Simulation summary

an optimally tuned hybrid (PBE-based) gives orthorhombic germanium monoselenide a tuned percentage of short-range HF exchange of 24.2 % and a spread Ω of the Wannier function used in the optimal tuning of 3.00 Å².